Calculated properties

When Y₂GaSn₂ in C2/m, no. 12 is calculated with GGA-PBEsol, the volume of the unit cell is 246.9 Å³, the number of formula units Z is 2 and the volume per atom is 24.69 Å³.